Within r²SCAN with HSE06 band edges, Al incorporated on the Ti sublattice in Ba1 F6 Ti1 [R3̄m] (remark: further charges may be stable) is found to have an emission width at 300 K (electron capture at charge 0) of 0.99 eV.
Within r²SCAN with HSE06 band edges, In incorporated on the Cd sublattice in wurtz-stannite Li₂CdSiS₄ is found to have an emission width at 300 K (hole capture at charge 0) of 0.53 eV.